DFT results

We ran r²SCAN+rVV10 on Mg2BiN (R-3m, #166) and found that its cell volume (hexagonal axes) is 208.8 Å³ and its number of formula units Z is 3.

When TiPd4 (I4/m) is calculated with PET-MAD-S 1.6 (machine-learned potential), the cell volume is 149.9 Å³, the number of formula units Z is 2 and the volume per atom is 14.99 Å³.

We ran DFT (r2SCAN) on MnU2O2Te2 (P-4m2, #115) and found that its cell volume is 158.2 Å³ and its number of atoms in the cell is 7.

We ran PET-OMAD-S (machine-learned potential) on Zr3Ru3Si2Ge (P-6, #174) and found that its cell volume is 141.7 Å³ and its number of formula units Z is 1.

We ran RPBE on Cd2Co3Ni3C2 (P-4m2, #115) and found that its cell volume (Z = 1) is 116.4 Å³.

We ran DFT (r2SCAN) on Y6WO12 (R-3, #148) and found that its cell volume (hexagonal axes) is 769.5 Å³ and its number of atoms in the cell is 57.

We ran DFT (r2SCAN) on ZrNbCN (Pmma, #51) and found that its cell volume is 93.32 Å³, its number of formula units Z is 2 and its volume per atom is 11.66 Å³.

When GaAs (I-4m2) is calculated with MACE-MPA-0 (machine-learned potential), the cell volume is 94.51 Å³ and the number of formula units Z is 2.

When CuCo2Sn2 (Pmma) is calculated with DFT-PBEsol, the cell volume (10 atoms) is 148.7 Å³.

When NiAl2B6 (R-3m, #166) is calculated with DFT (r2SCAN), the cell volume (hexagonal axes, 27 atoms) is 222.4 Å³.

When Pb2GaO3Cl (R32, #155) is calculated with HSE06+D3, the cell volume (hexagonal axes) is 442.3 Å³, the number of atoms in the cell is 21 and the volume per atom is 21.06 Å³.

We ran DFT-PBEsol on Sc5Co4Pd (P4/mmm, #123) and found that its cell volume (10 atoms) is 150.6 Å³.

We ran PET-OMat-S (machine-learned potential) on stannite Cu2MnGeSe4 and found that its cell volume (16 atoms) is 364.9 Å³.

We ran DFT (LDA) on Hf4AlC2As (P-6m2, #187) and found that its cell volume (8 atoms) is 124.6 Å³.

When calcite-type iron borate (R-3c, #167) is calculated with optB88-vdW, the cell volume (hexagonal axes) is 271.2 Å³ and the number of atoms in the cell is 30.

We ran DFT-PBE on AgCl3 (P-421m, #113) and found that its cell volume (8 atoms) is 267.7 Å³.

When CdHg4Te5 (I-4m2) is calculated with PET-OMat-S+D3(BJ) (machine-learned potential), the cell volume is 701.7 Å³ and the number of formula units Z is 2.

When Hf3N4 (Pnma) is calculated with DFT-PBEsol, the cell volume is 332.8 Å³ and the number of formula units Z is 4.

When Cu2PtCl6 (Pnnm, #58) is calculated with r²SCAN+rVV10, the cell volume is 403.9 Å³ and the number of atoms in the cell is 18.

We ran revPBE+D3 on NaGe3P3 (Pmc21, #26) and found that its cell volume (Z = 2) is 296.1 Å³ and its volume per atom is 21.15 Å³.

We ran DFT (r2SCAN) on Li3LaBi2 (P-3m1) and found that its cell volume is 147.5 Å³ and its number of atoms in the cell is 6.

When TiSn3O8 (C222, #21) is calculated with SevenNet-l3i5 (machine-learned potential), the cell volume is 326.9 Å³ and the number of atoms in the cell is 24.

We ran DFT (LDA) on ThCr2Si2-type NpFe2Ge2 and found that its cell volume (10 atoms) is 148.3 Å³.

When Li4HgCdSn2S8 (Pm, #6) is calculated with r²SCAN+rVV10, the cell volume (16 atoms) is 359.8 Å³.